Computed values

| Formula | Space group | Case | Theory | Remark | Result | measured |
|---|---|---|---|---|---|---|
| SnCoV2 | No. 71 | - | RPA@r2SCAN | - | formation energy -0.12 eV/atom | - |
| C14H4S12 | No. 2 | uniaxially strained by +1% along [010] | rVV10 | - | theoretical smallest direct gap 0.971 eV | - |
| BaIr | P63/mmc | - | r2SCAN+rVV10 | - | net magnetic moment 0.43 μB/atom | - |
| CdPbCs2Br6 | No. 225 | - | r2SCAN+rVV10 shifted to the HSE06 gap | - | refractive index at long wavelengths 1.98; electronic permittivity 3.92; refractive index at 589 nm 2.08; Abbe number 12; onset of direct absorption at 1 per μm 3.49 eV; theoretical onset above band gap 0.88 eV | - |
| Bi3La3Li6Te4O24 | No. 214 | - | r²SCAN | - | density 6.47 g/cm³; energy above competing phases 1 meV/atom; cohesive energy 4.66 eV/atom | - |
| GaInZnSe4 | No. 82 | - | r2SCAN+rVV10 shifted to the HSE06 gap | - | theoretical onset above band gap 0.04 eV; onset of direct absorption at 10 per μm 3.20 eV; direct absorption at 589 nm 0.00 per μm; efficiency of an ideal solar cell 0.5 μm thick by direct absorption 17.5 % | - |
| GeAs2 | No. 55 | two-dimensional crystal, 1-layer-thick film | r2SCAN+D3(BJ)-ATM | - | surface electron affinity 3.88 eV | - |
| WMgCa2O6 | No. 14 | substitutional Nb on the W site | r2SCAN with HSE06 band edges | - | transition level above valence band (+1/0) 0.83 eV; transition level below conduction band (+1/0) 4.01 eV; transition level above valence band (0/-1) 1.12 eV; transition level below conduction band (0/-1) 3.73 eV | - |
| ZnY8Se4S3 | No. 166 | - | r²SCAN | - | resistivity times mean free path along worst axis 29.9 ×10⁻¹⁶ Ω m² | - |
| BeCdS2 | No. 26 | - | r²SCAN | - | electron Frohlich coupling 0.684; electron polaron binding 31 meV; electron polaron mass 0.30 m_e; hole Frohlich coupling 1.25; hole polaron binding 58 meV; hole polaron mass 0.97 m_e | - |
| cubic AuZn(100)/orthorhombic NiSi(111) junction | - | - | r2SCAN+rVV10 | - | shortest distance across 2.34 Å | - |
| Au2Ca3Ge4 | No. 12 | - | r²SCAN | - | mean Bader charge (Ca) 1.45 e; mean Bader charge (Au) -1.13 e; mean Bader charge (Ge) -0.52 e | - |
| wurtzite BeO | P63mc | B on Be's site next to a vacancy of Be | HSE06 | some electrons of B_Be–v_Be(-5) may be the host's own; B_Be–v_Be(-5) may not be converged; shallow levels aren't counted | lowest stable charge -5 e | - |
| CoAs2 | Fm-3m | - | r²SCAN | - | density 7.37 g/cm³; cohesive energy 3.48 eV/atom; states at Fermi level 0.48 per eV per atom | CoAs2 (safflorite): density = 7.2 g/cm³ |
| CuNi3Co2 | No. 123 | - | r2SCAN+SOC | - | spin magnetisation 1.04 T | - |
| DyTb3N4 | No. 221 | - | r²SCAN | - | mean electron effective mass 0.18 m_e | - |
| Co3Sn2 | Pnma | (001) surface, ending in Sn over 3 Co | r²SCAN | - | work function 4.40 eV | - |
| Cu2KCl4 | No. 70 | - | r2SCAN+rVV10 | - | site moments (Cu) 0.34 μB; site moments (Cl) 0.07 μB | - |
| PF5 | P63/mmc | (21-30) surface | r2SCAN+rVV10 | - | surface energy 0.11 J/m2 | - |
| TiWC2 | No. 157 | - | HSE06 | - | lowest optical phonon at the zone centre (negative if imaginary) 114.3 cm⁻¹ | - |
| Zn2PtTi5 | No. 139 | - | r²SCAN | - | interband ε2 (3 eV) 18; interband ε2 (5 eV) 7.3 | - |
| 21R hexagonal perovskite Mn5Ca2Ba7O20 | - | - | r2SCAN+U | - | distance to the next valence band of its spin 0.13 eV | - |
| RuTi2Zr | No. 123 | - | r²SCAN | - | resistivity times mean free path, ρλ (in the basal plane) 8.584 10⁻¹⁶ Ω m²; resistivity times mean free path, ρλ (along c) 14.93 10⁻¹⁶ Ω m² | - |
| cubic LaMg(110)/rhombohedral Bi2Te3(0001) junction | - | - | r2SCAN+rVV10 | this method failed a lab check: work of separation | work of separation 1.46 J/m² | - |